Calculated properties

Crystal & Symmetry & Method & Calculated band gap with spin-orbit coupling [eV] \\
\hline
Cs$_{3}$Cm(PO$_{4}$)$_{2}$ & No. 164 & DFT (r2SCAN) & 3.73 \\